According to r2SCAN+D3(BJ), Hf2TeSe3 (P-3m1) has a unit-cell edge length a of 7.590 Å and a lattice constant c of 6.427 Å.
According to PBEsol, tetragonal titanium(II) hydride (at p = 3 GPa) has an elastic stiffness constant C33 of 182.8 GPa, an elastic stiffness constant C44 of 24.93 GPa, a ν (Hill average) of 0.415, a speed of sound (longitudinal, polycrystalline) of 7.051 km s⁻¹, an isotropic aggregate VS of 2.689 km s⁻¹ and a θD from elastic constants of 478.8 K.